Within r2SCAN with HSE06 band edges, the point defect Se_S in Mg2ZnSe2S [Cmc2_1, #36] (remark: Its formation energy is below zero at every Fermi level, so either the crystal takes up this defect in bulk, or a competing phase that would limit it isn't listed) is found to have a (+1/0) defect level above the top of the valence band of 0.03 eV and a (+1/0) defect level below the bottom of the conduction band of 3.50 eV. Within HSE06 hybrid DFT, Zn on Ga's site in KGaH4 [Pnma] (remark: further charges may be stable) is found to have a (+1/−1) defect level above the top of the valence band of 3.49 eV and a (+1/−1) defect level below the bottom of the conduction band of 2.75 eV.